r2SCAN run on Zn3Ni20P6 (No. 225) finished: DOS at E_F = 0.29 per eV per atom